Computed values

Sc2MgO (R-3m, #166), He interstitial defect (He_i)
functional: DFT-r2SCAN
binding energy of one added He atom: -1.87 eV
volume that one added He atom takes up: 5.8 Å³
change of the cell's net moment with one He atom added: 0.00 μB